1. indium aluminum oxide (InAlO₃) (R3m): rSCAN unit cell volume (hexagonal axes, Z = 6) 338.9 Å³